Calculated properties

| Crystal | Symmetry | System | Method | Remark | Result |
|---|---|---|---|---|---|
| NbAl | Fd-3m | - | PBEsol | - | lowest optical-branch frequency at the BZ center (negative for an imaginary mode) 194.3 cm⁻¹ |
| NaCaYH6 | P-6 | - | r²SCAN | - | K_0 49 GPa |
| Sc3InS6 | R3 | In on Sc's site, site 3a at 0 0 0, in the growth that favours it most | r²SCAN with HSE06 band edges | further charges may be stable | defect formation energy E^f for a mid-gap Fermi level -0.06 eV |
| NaOsO3 | Pnma | - | vdW-DF-cx | - | heat of formation -1.34 eV atom⁻¹ |
| Al0.34B0.33Si0.33O1.665 glass | - | - | r²SCAN with HSE06's shift | a learned potential made the glass | calculated Tauc-plot optical bandgap 6.917 eV; n at 633 nm 1.521 |
| Sr2Pd6InSb | C2/m | - | r²SCAN | - | electric field gradient (EFG) V_zz at strontium nuclei 0.82 ×10²¹ V/m²; asymmetry parameter of the electric field gradient at Sr 0.31; modulus of the strontium nuclear quadrupole coupling e²Qq/h 6.08 MHz; highest NQR transition frequency for Sr 1.01 MHz; electric field gradient (EFG) V_zz at indium nuclei -24.8 ×10²¹ V/m²; asymmetry parameter of the electric field gradient at In 0.15 |
| monoclinic Zn3Mo2O9 (10-2) covered by cubic LaPb3 (100) | - | - | r²SCAN+rVV10 | this method failed a lab check: work of separation | W_sep 1.15 J/m² |
| TiNiPdCu | I-4m2 | - | r²SCAN | - | PDOS(E_F) of titanium 3d orbitals per eV per atom of Ti 0.86; PDOS(E_F) of nickel 3d orbitals per eV per atom of Ni 0.24; PDOS(E_F) of palladium 4d orbitals per eV per atom of Pd 0.10; PDOS(E_F) of copper 3d orbitals per eV per atom of Cu 0.11 |